{"compound": "CaMgPH", "space_group": "No. 166", "method": "MACE-MPA-0 (machine-learned potential)", "lowest ω_opt(Γ) (< 0 if imaginary) [cm⁻¹]": 115.9}
{"compound": "LaNi2As2", "space_group": "I4/mmm", "system": "(102) surface, no spin", "method": "r²SCAN", "E_surf [J/m^2]": 0.84}
{"compound": "Fe2HfSn", "space_group": "Fm-3m", "method": "r²SCAN", "real part of the relative permittivity at 633 nm": 3.9, "imaginary relative permittivity (2nk) at 633 nm": 13}
{"compound": "Pmc21 ScAlN2(100) [wurtzite (11-20)] on P212121 GeF2(101)", "method": "r2SCAN+rVV10 with HSE06 band edges", "VBM of ScAlN₂ relative to GeF₂ [eV]": 1.97, "CBM of ScAlN₂ relative to GeF₂ [eV]": 1.04}
{"compound": "NiPdPt₂", "space_group": "No. 166", "method": "r²SCAN", "density of states at the Fermi level [per eV per atom]": 0.58}
{"compound": "MgAlON", "space_group": "No. 29", "system": "(010) facet, terminated by MgO over AlN", "method": "r²SCAN", "calculated surface band gap [eV]": 2.95}
{"compound": "Nb₃CuC", "space_group": "No. 63", "method": "r²SCAN", "ħω_p [eV]": 3.16, "root-mean-square Fermi velocity [×10⁵ m/s]": 2.63, "product of electrical resistivity ρ and carrier mean free path λ [×10⁻¹⁶ Ω m²]": 14.1, "minimum plasma frequency [eV]": 2.21, "plasma frequency along the direction where it is highest [eV]": 4.06, "resistivity–mean free path product along the best axis [×10⁻¹⁶ Ω m²]": 9.41}
{"compound": "Mg4CuAg3", "space_group": "P4/mmm", "method": "r²SCAN", "density of states at the Fermi level [per eV per atom]": 0.30}
{"compound": "InSe", "space_group": "I4/mmm", "method": "r²SCAN", "interband absorption onset energy [eV]": 1.17, "opaque-surface solar absorptance α_sol [%]": 57, "visible light transmittance of a 10 nm film [%]": 21, "hyperbolic bandwidth [eV]": 0.00, "average imaginary part of the interband relative permittivity (800–2500 nm)": 0.89}
{"compound": "germanium monoxide", "space_group": "No. 57", "system": "electrons", "method": "HSE06 with spin–orbit coupling", "Seebeck coefficient (1e+18 cm⁻³ doping, 300 K) [uV/K]": -524, "Seebeck coefficient (1e+19 cm⁻³ doping, 300 K) [uV/K]": -328, "Seebeck coefficient (1e+20 cm⁻³ doping, 300 K) [uV/K]": -147, "Seebeck coefficient (1e+21 cm⁻³ doping, 300 K) [uV/K]": -46}
{"compound": "MgSi₂B₁₂", "space_group": "No. 62", "system": "electrons", "method": "r2SCAN with spin–orbit coupling", "Seebeck coefficient (1e+18 cm⁻³ doping, 300 K) [uV/K]": -514, "Seebeck coefficient (1e+19 cm⁻³ doping, 300 K) [uV/K]": -318, "Seebeck coefficient (1e+20 cm⁻³ doping, 300 K) [uV/K]": -141, "Seebeck coefficient (1e+21 cm⁻³ doping, 300 K) [uV/K]": -43}
{"compound": "BAl3P3As", "space_group": "P3m1", "method": "r2SCAN+D3(BJ)", "lowest ω_opt(Γ) (< 0 if imaginary) [cm⁻¹]": 73.64}
{"compound": "BiAuO₂", "space_group": "No. 11", "method": "r²SCAN", "remark": "with spin-orbit coupling", "E_compound − E_competing phases [meV per atom]": 66}
{"compound": "SrSnOTe", "space_group": "No. 57", "method": "r2SCAN+rVV10", "effective mass of holes in the b direction [m₀]": 1.8, "m*h,∥c [m₀]": 1.8, "mh* along a [m₀]": 4.4}
{"compound": "NiPdPuO6", "space_group": "P-31c", "method": "r2SCAN+U", "mean Bader basin volume V_Bader of Ni [Å^3]": 9.0, "mean Bader basin volume V_Bader of Pd [Å^3]": 10.9, "mean Bader basin volume V_Bader of Pu [Å^3]": 13.7, "mean Bader basin volume V_Bader of O [Å^3]": 11.7}
{"compound": "RbCuO₂", "space_group": "No. 63", "method": "r2SCANh", "calculated smallest direct band-gap energy Eg,dir [eV]": 2.88, "calculated Eg^SOC [eV]": 2.45, "ρ_calc [g cm⁻³]": 3.90, "E_compound − E_competing phases [meV per atom]": -54}
{"compound": "TiWP₂", "space_group": "No. 164", "method": "r²SCAN", "worst-axis ρ0λ [×10⁻¹⁶ Ω m²]": 22.6}
{"compound": "WV₄", "space_group": "No. 87", "method": "MACE-MPA-0 (machine-learned potential)", "remark": "without LO-TO splitting", "maximum zone-center phonon frequency (no LO-TO splitting) [cm⁻¹]": 259}
{"compound": "Y2CoRhAl4", "space_group": "Amm2", "method": "r²SCAN", "ε2 at 0.5 eV excluding the intraband (Drude) term": 59, "ε2 at 0.75 eV excluding the intraband (Drude) term": 40, "ε2 at 1 eV excluding the intraband (Drude) term": 28, "ε2 at 1.25 eV excluding the intraband (Drude) term": 22, "ε2 at 1.5 eV excluding the intraband (Drude) term": 20, "ε2 at 2 eV excluding the intraband (Drude) term": 17}
{"compound": "V₃Sb(100)/SrSiO₃(100) junction", "method": "r2SCAN+rVV10", "shortest interatomic distance across the interface [Å]": 1.90, "interfacial dipole shift [eV]": 1.35}
{"compound": "MnCoNiSi", "space_group": "No. 216", "method": "r²SCAN", "unscreened free-carrier plasma energy ħω_p [eV]": 6.08, "lowest-energy plasmon [eV]": 1.41, "width of the transparent window on the high-energy side of the plasmon [eV]": 0.00, "opaque-surface solar absorptance α_sol [%]": 48, "visible light transmittance of a 10 nm film [%]": 25, "average imaginary part of the interband relative permittivity (800–2500 nm)": 1.6}
{"compound": "NdRe₄Si₂", "space_group": "No. 58", "method": "r²SCAN", "ħω_p [eV]": 2.40, "root-mean-square Fermi velocity [×10⁵ m/s]": 3.09, "product of electrical resistivity ρ and carrier mean free path λ [×10⁻¹⁶ Ω m²]": 28.2, "minimum plasma frequency [eV]": 1.19, "plasma frequency along the direction where it is highest [eV]": 3.64, "resistivity–mean free path product along the best axis [×10⁻¹⁶ Ω m²]": 12.9}
{"compound": "monolayer MoTe2 on As(01-12)", "method": "r2SCAN+rVV10 with HSE06 band edges", "remark": "this method failed a lab check: a barrier's change between two contacts, against spectra", "n-SBH [eV]": 0.673, "p-SBH [eV]": 0.703}
{"compound": "BaMg₅Sb₄", "space_group": "No. 164", "method": "r2SCAN+rVV10 shifted to the HSE06 gap", "calculated absorption onset relative to the band gap [eV]": 0.98, "direct-transition absorption onset at α = 10 × 10⁴ cm⁻¹ [eV]": 2.22, "α at 589 nm (direct transitions only) [per μm]": 8.0, "ideal PCE at 0.5 μm absorber thickness (direct transitions only) [%]": 9.3}